First-principles data

## CIr7Ni2 in P-3m1, #164
r²SCAN results
net magnetic moment: 0.00 μB per formula unit